K2Zn(N3)4 [I-42m]
functional: DFT-r2SCAN
density: 2.01 g/cm³
energy above competing phases: 197 meV/atom
cohesive energy: 3.96 eV/atom

monoclinic F₅RbTc [C2/c]
functional: r2SCAN+rVV10
density: 4.10 g/cm³
cohesive energy: 4.41 eV/atom